tetragonal Ca₂SnSiAs₄ (I-4, No. 82); PET-OMAD-S (machine-learned potential); formation energy -0.51 eV atom⁻¹
orthorhombic Ca₇HfN₆ (Ibam, No. 72); r²SCAN; formation energy -1.16 eV atom⁻¹
rhombohedral Ag₆OsF₁₂ (R-3, No. 148); r²SCAN; formation energy -1.46 eV atom⁻¹
triclinic C₂₀H₁₄P₂O₂ (P-1, No. 2); rVV10; formation energy -0.13 eV atom⁻¹
orthorhombic Y₂Rh₄AlGa₃ (Amm2, No. 38); r²SCAN; formation energy -0.91 eV atom⁻¹
WSi (P213); r²SCAN; formation energy -0.16 eV atom⁻¹
triclinic Cs₃B₃Se₁₀ (P-1, No. 2); r2SCAN+rVV10; formation energy -0.67 eV atom⁻¹
tetragonal GeSnC (I4₁md, No. 109); GGA-PBEsol (remark: doubtful: it relaxed to a cell whose proportions differ from the given one's by over 8%); formation energy 0.75 eV atom⁻¹